At the PBE+U level, Fe2SiO4 (Pnma, No. 62) shows a volume of the conventional unit cell (Z = 4) of 319.8 Å³ and a volume per atom of 11.42 Å³.
At the r²SCAN level, Ba9Sc2Hf6O23F2 (I-4m2) shows a volume of the conventional unit cell of 1252 Å³ and a number of atoms in the cell of 84.
At the HSE06 level, SrCoO6I (P312) shows a volume of the conventional unit cell of 118.1 Å³ and a number of formula units Z of 1.
According to r²SCANh, Cs3P3O2F16 (P-1, No. 2) has a volume of the conventional unit cell (Z = 1) of 390.7 Å³.
At the HSE06 level, Ca6S5 (C2/m) shows a volume of the conventional unit cell (22 atoms) of 550.4 Å³.
At the rigid-ion Morse (force field) level, Zr2GeSiO8 (Pm, No. 6) shows a volume of the conventional unit cell of 129.9 Å³, a number of atoms in the cell of 12 and a volume per atom of 10.82 Å³.
According to PBEsol, Pt3Ru3W2 (P-6m2, No. 187) has a volume of the conventional unit cell of 115.0 Å³ and a number of atoms in the cell of 8.
According to r²SCAN, Ir3Cr (Pm-3m, No. 221) has a volume of the conventional unit cell (Z = 1) of 55.12 Å³ and a volume per atom of 13.78 Å³.
At the HSE06 level, PbLa2O (R-3m, No. 166) shows a volume of the conventional unit cell (hexagonal axes, Z = 3) of 299.2 Å³.
According to r²SCAN+rVV10, Ta4CN (P-3m1, No. 164) has a volume of the conventional unit cell (6 atoms) of 80.94 Å³.
At the SevenNet-l3i5 (machine-learned potential) level, YLuCu4O8 (I-4) shows a volume of the conventional unit cell (28 atoms) of 306.6 Å³ and a volume per atom of 10.95 Å³.
According to HSE06, Hf7Ti3O20 (P-1) has a volume of the conventional unit cell of 669.6 Å³ and a number of formula units Z of 2.
At the PBE level, TiSi3O8 (Immm, No. 71) shows a volume of the conventional unit cell of 209.3 Å³, a number of formula units Z of 2 and a volume per atom of 8.719 Å³.
According to r²SCAN, Sn2Rh2Mg (P4/mbm, No. 127) has a volume of the conventional unit cell (Z = 2) of 179.9 Å³.
According to PBEsol, Ir2SrSiGe (I4mm, No. 107) has a volume of the conventional unit cell (10 atoms) of 179.8 Å³ and a volume per atom of 17.98 Å³.
At the PBE level, chalcopyrite AgInSe2 (I-42d) shows a volume of the conventional unit cell (16 atoms) of 461.5 Å³.
At the SOGGA level, GaPdHfLi (F-43m, No. 216) shows a volume of the conventional unit cell (16 atoms) of 238.9 Å³ and a volume per atom of 14.93 Å³.
According to MACE-MPA-0 (machine-learned potential), Sn2Fe5VGe2 (Cm, No. 8) has a volume of the conventional unit cell (20 atoms) of 300.9 Å³.
According to PBEsol, MnIr2In4 (R-3m) (remark: not the ground state) has a volume of the conventional unit cell (hexagonal axes, Z = 3) of 386.2 Å³ and a volume per atom of 18.39 Å³.
At the r²SCAN level, In2ScY4 (R-3m, No. 166) shows a volume of the conventional unit cell (hexagonal axes, Z = 3) of 601.2 Å³.
At the r²SCAN level, SnPdGe (Pmn21, No. 31) shows a volume of the conventional unit cell of 121.0 Å³, a number of atoms in the cell of 6 and a volume per atom of 20.17 Å³.
According to HSE06, GaAgSe2 (Ibam, No. 72) (remark: doubtful: it relaxed to a cell whose proportions differ from the given one's by over 8%) has a volume of the conventional unit cell (Z = 4) of 421.1 Å³ and a volume per atom of 26.32 Å³.
At the PBEsol level, Nb6FeRu (Pm-3) shows a volume of the conventional unit cell (8 atoms) of 129.4 Å³.
At the SevenNet-l3i5 (machine-learned potential) level, hexagonal beta-CuCNS shows a volume of the conventional unit cell of 140.0 Å³ and a number of formula units Z of 2.
According to r²SCAN, In4C2SSe (I-4, No. 82) has a volume of the conventional unit cell of 342.7 Å³, a number of atoms in the cell of 16 and a volume per atom of 21.42 Å³.
According to SOGGA, TaRuCoCu (Pmmm) has a volume of the conventional unit cell (Z = 1) of 51.35 Å³ and a volume per atom of 12.84 Å³.
At the r²SCAN level, Co7As (P-6m2) shows a volume of the conventional unit cell (Z = 1) of 88.64 Å³.
According to PBEsol, MnScNa2Se4 (P2/m, No. 10) has a volume of the conventional unit cell of 172.3 Å³ and a number of formula units Z of 1.
At the PBEsol level, LiH2N (Fddd, No. 70) shows a volume of the conventional unit cell (Z = 16) of 494.0 Å³.
According to r²SCAN+rVV10, Ba3Na4S5 (R-3m, No. 166) has a volume of the conventional unit cell (hexagonal axes) of 994.7 Å³ and a number of formula units Z of 3.
According to r²SCAN, Cs2SnBrCl3I2 (Amm2) has a volume of the conventional unit cell of 1381 Å³ and a number of formula units Z of 4.
At the r²SCAN level, YCrGa5 (P4/mmm) shows a volume of the conventional unit cell (Z = 1) of 128.5 Å³.